[r2SCAN] Hf₄TaOs₅ (P4/mmm, tetragonal): cell volume = 168.1 Å³, number of formula units Z = 1
[HISS] YSc₃CNS₂ (C2/m, monoclinic): cell volume (Z = 4) = 497.0 Å³
[PET-MAD-S 1.6 (machine-learned potential)] Nb₄AlC₂P (P6̄m2, hexagonal): cell volume (Z = 1) = 113.3 Å³
[PBEsol] Cs₃KAc₄Cl₁₆ (R3̄m, rhombohedral): cell volume (hexagonal axes) = 2340 Å³, number of formula units Z = 3